DFT results

| Crystal | Space group | Theory | Distance to the next valence band of its spin [eV] |
|---|---|---|---|
| Sm2Mn3Sb4S12 | P-1 | r2SCAN | 0.12 |